Calculated properties

## C13H14F2N6O2 (P-1)
HSE06 results
computed bandgap: 5.34 eV